DFT results

| crystal | space group | case | method | result |
|---|---|---|---|---|
| Mg6GeO8 | Fm-3m | at 300 K | DFT (r2SCAN) | median free path of the heat carriers 54 nm; median group velocity of heat-carrying phonons 5.2 km s⁻¹; median relaxation time of heat-carrying phonons 9.4 ps |
| FeCoSe4 | P2/m | - | r2SCAN+rVV10 | average Co Bader charge 0.56 e; average Fe Bader charge 0.87 e; average Se Bader charge -0.36 e |
| Ba3Y2Cu2PtO10 | C2/m | at 600 K | DFT (r2SCAN) | phonon thermal conductivity (κph) 2.0 W/m-K; lattice thermal conductivity κl in the absence of isotopic disorder 2.0 W/m-K; lattice thermal conductivity κL for 100 nm grains 1.7 W/m-K; thermal diffusivity due to phonons 0.73 mm²/s; volumetric specific heat at constant volume 2.74 MJ/(m³ K); mode-heat-capacity-weighted average anharmonic linewidth as a percentage of frequency 4.7 |
| Au2BaSiS4 | I222 | calculated at 300 K | r2SCAN+rVV10 | median free path of the heat carriers 14 nm; median group velocity of heat-carrying phonons 1.3 km s⁻¹; median relaxation time of heat-carrying phonons 12 ps |